Simulation summary

- Ti2VMo (Fm-3m): r2SCAN total magnetic moment 3.30 μB/formula unit